{"compound": "ZrCrMo₅P₄", "space_group": "Amm2, no. 38", "method": "PBEsol", "remark": "another spin order may be lower", "magnetic moment per formula unit [μB]": 1.73}
{"compound": "WO(SO₄)₂", "space_group": "P2₁/c, no. 14", "method": "r2SCAN", "magnetic moment per formula unit [μB]": 0.00}
{"compound": "EuCd₂P₂", "space_group": "P3̄m1, no. 164", "method": "BEEF-vdW", "magnetic moment per formula unit [μB]": 6.99}
{"compound": "Re₄CN", "space_group": "P6̄m2, no. 187", "method": "r2SCAN", "magnetic moment per formula unit [μB]": 0.00}
{"compound": "Ti₃O₄", "space_group": "Pmmm, no. 47", "method": "r²SCAN+U", "magnetic moment per formula unit [μB]": 0.00}
{"compound": "CoPd", "space_group": "Pmmm", "method": "PBEsol", "remark": "another spin order may be lower", "magnetic moment per formula unit [μB]": 2.11}
{"compound": "Zn₂SiO₄-III", "method": "PBEsol", "magnetic moment per formula unit [μB]": 0.00}
{"compound": "Fe₇W", "space_group": "Im3̄m, no. 229", "method": "PBEsol", "remark": "another spin order may be lower", "magnetic moment per formula unit [μB]": 13.82}
{"compound": "MnFeAl", "space_group": "Fmm2", "method": "PBEsol", "magnetic moment per formula unit [μB]": 0.18}
{"compound": "LaZnAl₃", "space_group": "I4mm, no. 107", "method": "r2SCAN", "magnetic moment per formula unit [μB]": 0.00}
{"compound": "BaUAu4Si4", "space_group": "P4/mmm", "method": "PBE", "magnetic moment per formula unit [μB]": 0.00}
{"compound": "KBaBi", "space_group": "F-43m", "method": "vdW-DF-cx", "magnetic moment per formula unit [μB]": 0.00}
{"compound": "Fr₃Hg₂F₉", "space_group": "P3̄m1, no. 164", "method": "r2SCAN", "magnetic moment per formula unit [μB]": 0.00}
{"compound": "CaGa₃N₃", "space_group": "P3m1, no. 156", "method": "r2SCAN", "magnetic moment per formula unit [μB]": 0.00}
{"compound": "LaCuOTe", "space_group": "P4/nmm", "method": "r2SCAN", "magnetic moment per formula unit [μB]": 0.00}
{"compound": "Rb₂Ni₃Se₄", "space_group": "Fddd, no. 70", "method": "r²SCAN+rVV10", "magnetic moment per formula unit [μB]": 0.00}
{"compound": "hexagonal RhB", "method": "PBEsol", "magnetic moment per formula unit [μB]": 0.00}
{"compound": "Zr₃VN₄", "space_group": "Cmmm, no. 65", "method": "r2SCAN", "remark": "another spin order may be lower", "magnetic moment per formula unit [μB]": 1.75}
{"compound": "K2PbCl6", "space_group": "Fm-3m", "method": "r²SCAN+rVV10", "magnetic moment per formula unit [μB]": 0.00}
{"compound": "B11 TiAu", "space_group": "P4/nmm, no. 129", "method": "r2SCAN", "magnetic moment per formula unit [μB]": 0.00}
{"compound": "GePOBr₇", "space_group": "R3, no. 146", "method": "r²SCAN+D4", "magnetic moment per formula unit [μB]": 0.00}
{"compound": "ZrMoSe₂Te₂", "space_group": "P2/m, no. 10", "method": "M06-SX", "remark": "another spin order may be lower", "magnetic moment per formula unit [μB]": 1.76}
{"compound": "AgMnO₂", "space_group": "C2/m, no. 12", "method": "r²SCAN+U", "magnetic moment per formula unit [μB]": 0.00}
{"compound": "Pb₂SbI", "space_group": "R3̄m, no. 166", "method": "r²SCAN+rVV10", "magnetic moment per formula unit [μB]": 0.00}
{"compound": "Rh₂Cu", "space_group": "P3̄m1, no. 164", "method": "r²SCAN+D4", "magnetic moment per formula unit [μB]": 0.00}
{"compound": "VPdSi", "space_group": "P6̄2m, no. 189", "method": "vdW-DF-C09", "remark": "not the ground state", "magnetic moment per formula unit [μB]": 1.11}
{"compound": "TaV₄B₄", "space_group": "I4/mmm, no. 139", "method": "r2SCAN", "magnetic moment per formula unit [μB]": 0.00}
{"compound": "SrIn₂Ta₂O₇", "space_group": "C2/m, no. 12", "method": "r²SCAN+rVV10", "magnetic moment per formula unit [μB]": 0.00}
{"compound": "BiCrAsO₆", "space_group": "C2, no. 5", "method": "r²SCAN+U", "magnetic moment per formula unit [μB]": 0.00}
{"compound": "TiRh2NiB", "space_group": "P4/mmm", "method": "r²SCAN+SOC", "remark": "another spin order may be lower", "magnetic moment per formula unit [μB]": 0.90}
{"compound": "Ga2O", "space_group": "P-3m1", "method": "r²SCANh", "magnetic moment per formula unit [μB]": 0.00}
{"compound": "NpCl3", "space_group": "P63/m", "method": "LDA+U", "remark": "other calculations of this phase find no net moment", "magnetic moment per formula unit [μB]": 4.0}